Calculations on BaLaCuSe2S (space group Cmcm, #63) with r2SCAN+rVV10 yield a Ba phonon band center of 84 cm⁻¹, a La phonon band center of 118 cm⁻¹, a Cu phonon band center of 100 cm⁻¹, a Se phonon band center of 133 cm⁻¹ and a S phonon band center of 220 cm⁻¹.
Calculations on tungsten(V) fluoride (WF5) (space group C2/c, #15) with r2SCAN+U+rVV10 yield a W phonon band center of 177 cm⁻¹ and a F phonon band center of 315 cm⁻¹.
With r2SCAN meta-GGA, we obtain for CsKNi(CN)4 (space group C2/c) a Cs phonon band center of 49 cm⁻¹, a K phonon band center of 109 cm⁻¹, a Ni phonon band center of 256 cm⁻¹, a C phonon band center of 704 cm⁻¹ and a N phonon band center of 496 cm⁻¹.
With r2SCAN meta-GGA, we obtain for Sr6(BP4O16)(PO4) (space group I-4c2, #120) a Sr phonon band center of 131 cm⁻¹, a B phonon band center of 878 cm⁻¹, a P phonon band center of 642 cm⁻¹ and an O phonon band center of 502 cm⁻¹.
With r2SCAN meta-GGA, we obtain for Ti2(PO4)3 (space group R-3c, #167) a Ti phonon band center of 252 cm⁻¹, a P phonon band center of 585 cm⁻¹ and an O phonon band center of 482 cm⁻¹.
Calculations on CsCl-type barium monotelluride with r2SCAN+rVV10 yield a Ba phonon band center of 68 cm⁻¹ and a Te phonon band center of 80 cm⁻¹.
With r2SCAN meta-GGA, we obtain for double perovskite Sr2NdSbO6 a Sr phonon band center of 129 cm⁻¹, a Nd phonon band center of 153 cm⁻¹, a Sb phonon band center of 244 cm⁻¹ and an O phonon band center of 392 cm⁻¹.
Calculations on TbNi4Si (space group Cmmm) with r2SCAN meta-GGA yield a Tb phonon band center of 105 cm⁻¹, a Ni phonon band center of 195 cm⁻¹ and a Si phonon band center of 304 cm⁻¹.
Calculations on full-Heusler Co2TiGa with r2SCAN meta-GGA yield a Co phonon band center of 209 cm⁻¹, a Ti phonon band center of 259 cm⁻¹ and a Ga phonon band center of 194 cm⁻¹.
With r2SCAN+U, we obtain for ZnNiGaO4 (space group C2/c, #15) a Zn phonon band center of 191 cm⁻¹, a Ni phonon band center of 310 cm⁻¹, a Ga phonon band center of 237 cm⁻¹ and an O phonon band center of 477 cm⁻¹.
Calculations on ScNi2Si3 (space group I4/mmm, #139) with r2SCAN meta-GGA yield a Sc phonon band center of 192 cm⁻¹, a Ni phonon band center of 219 cm⁻¹ and a Si phonon band center of 312 cm⁻¹.
Calculations on usovite (Ba2CaMgAl2F14) with r2SCAN meta-GGA yield a Ba phonon band center of 94 cm⁻¹, a Ca phonon band center of 226 cm⁻¹, a Mg phonon band center of 349 cm⁻¹, an Al phonon band center of 469 cm⁻¹ and a F phonon band center of 309 cm⁻¹.
With r2SCAN meta-GGA, we obtain for Sr2CdUO6 (space group P21/c, #14) a Sr phonon band center of 130 cm⁻¹, a Cd phonon band center of 133 cm⁻¹, a U phonon band center of 170 cm⁻¹ and an O phonon band center of 353 cm⁻¹.
With r2SCAN meta-GGA, we obtain for BaNi2P4 (space group Immm) a Ba phonon band center of 88 cm⁻¹, a Ni phonon band center of 194 cm⁻¹ and a P phonon band center of 301 cm⁻¹.
Calculations on EuIr4In2Ge4 (space group I-42m) with r2SCAN meta-GGA yield a phonon band center of 148 cm⁻¹, a θ_D (from mean phonon frequency) of 284 K, a maximum phonon gap of 76 cm⁻¹, a zero-point vibrational energy of 27.6 meV per atom and a c_v at 298 K of 0.181 J/(g K).
With r2SCAN meta-GGA, we obtain for yttrium oxyorthogermanate (Y2GeO5) (space group Pnma, #62) an Y phonon band center of 191 cm⁻¹, a Ge phonon band center of 291 cm⁻¹ and an O phonon band center of 444 cm⁻¹.
With r2SCAN meta-GGA, we obtain for iridium disulphide (IrS2) (space group Pnma, #62) an Ir phonon band center of 159 cm⁻¹ and a S phonon band center of 333 cm⁻¹.
Calculations on CuAlTiS4 (space group Imma, #74) with r2SCAN meta-GGA yield a Cu phonon band center of 137 cm⁻¹, an Al phonon band center of 258 cm⁻¹, a Ti phonon band center of 181 cm⁻¹ and a S phonon band center of 265 cm⁻¹.
With r2SCAN+rVV10, we obtain for BaInP (space group Pnma, #62) a Ba phonon band center of 85 cm⁻¹, an In phonon band center of 110 cm⁻¹ and a P phonon band center of 207 cm⁻¹.
Calculations on Heusler Rh2CuSn with r2SCAN meta-GGA yield a Rh phonon band center of 151 cm⁻¹, a Cu phonon band center of 167 cm⁻¹ and a Sn phonon band center of 161 cm⁻¹.
With r2SCAN+rVV10, we obtain for SrCaZnBi2 (space group Cmc21, #36) a Sr phonon band center of 92 cm⁻¹, a Ca phonon band center of 168 cm⁻¹, a Zn phonon band center of 116 cm⁻¹ and a Bi phonon band center of 76 cm⁻¹.
Calculations on Hg2CdS3 (space group Cmc21, #36) with r2SCAN+rVV10 yield a Hg phonon band center of 56 cm⁻¹, a Cd phonon band center of 98 cm⁻¹ and a S phonon band center of 243 cm⁻¹.
Calculations on SrGaF5 (space group C2/c, #15) with r2SCAN meta-GGA yield a Sr phonon band center of 149 cm⁻¹, a Ga phonon band center of 258 cm⁻¹ and a F phonon band center of 284 cm⁻¹.
Calculations on La6Sb4O12Se3 (space group Fd-3m, #227) with r2SCAN meta-GGA yield a La phonon band center of 131 cm⁻¹, a Sb phonon band center of 157 cm⁻¹, an O phonon band center of 390 cm⁻¹ and a Se phonon band center of 92 cm⁻¹.
Calculations on TiCl3 (space group C2/c) with r2SCAN+U+rVV10 yield a Ti phonon band center of 230 cm⁻¹ and a Cl phonon band center of 187 cm⁻¹.
Calculations on Mg4NF5 (space group C2/m, #12) with r2SCAN meta-GGA yield a Mg phonon band center of 330 cm⁻¹, a N phonon band center of 569 cm⁻¹ and a F phonon band center of 281 cm⁻¹.
Calculations on RbCeTe2 (space group R-3m, #166) with r2SCAN+rVV10 yield a Rb phonon band center of 74 cm⁻¹, a Ce phonon band center of 101 cm⁻¹ and a Te phonon band center of 88 cm⁻¹.
Calculations on RbEr(SeO3)Cl2 (space group P21/c, #14) with r2SCAN meta-GGA yield a Rb phonon band center of 62 cm⁻¹, an Er phonon band center of 129 cm⁻¹, a Se phonon band center of 259 cm⁻¹, a Cl phonon band center of 136 cm⁻¹ and an O phonon band center of 437 cm⁻¹.
With r2SCAN+U, we obtain for SrFe3O(PO4)3 (space group P21/m, #11) a Sr phonon band center of 134 cm⁻¹, a Fe phonon band center of 251 cm⁻¹, a P phonon band center of 641 cm⁻¹ and an O phonon band center of 501 cm⁻¹.